Calculated properties

| formula | space group | method | result |
|---|---|---|---|
| Y3Mn4Si4 | Immm | DFT-PBE | unit cell volume 374.4 Å³; number of formula units Z 2 |
| monoclinic NaBiTi2O6 | C2/m | DFT-PBE | cell volume (Z = 2) 315.3 Å³ |
| CsInBiH | P3m1 | DFT (LDA) | cell volume 122.4 Å³; number of formula units Z 1; volume per atom 30.61 Å³ |
| monoclinic Cs2Na3TlO4 | P2_1/c | DFT-r2SCAN | unit cell volume 765.6 Å³; number of atoms in the cell 40 |
| monoclinic KLiPbS2 | C2/m | r2SCAN+rVV10 | volume of the unit cell (Z = 4) 520.2 Å³ |
| Mg3Al4 | C2/m | DFT (LDA) | unit cell volume 253.5 Å³; number of formula units Z 2 |
| triclinic Li3Cu4O8 | P-1 | DFT-r2SCAN | unit cell volume 154.7 Å³; number of atoms in the cell 15 |
| cubic double perovskite Ba2ZnReO6 | - | DFT-PBE | volume of the conventional unit cell 548.5 Å³; number of formula units Z 4 |
| trigonal In3PAs2 | P3m1 | DFT-PBEsol | cell volume V 163.4 Å³; number of atoms in the cell 6 |
| trigonal K3UNb2O9 | P-3m1 | r2SCAN+U | unit cell volume 206.7 Å³; number of atoms in the cell 15 |
| AgVP2O7 | P21/c | r2SCAN+U | unit cell volume 527.1 Å³; number of atoms in the cell 44 |
| tetragonal Ca3Sc | P4/mmm | DFT-r2SCAN | cell volume V 149.7 Å³; number of atoms in the cell 4 |
| cubic CaIn2O4 | Fd-3m | DFT-PBEsol | unit cell volume 792.0 Å³; number of formula units Z 8 |
| trigonal GaAl2N3 | P3m1 | DFT-PBEsol | unit cell volume (Z = 1) 64.69 Å³ |
| TaWCo3Al3 | Pmm2 | MACE-MPA-0 (machine-learned potential) | cell volume V (Z = 1) 108.1 Å³; volume per atom 13.51 Å³ |
| Ag2VO2(PO4) | C2/m | DFT-r2SCAN | unit cell volume (40 atoms) 488.0 Å³ |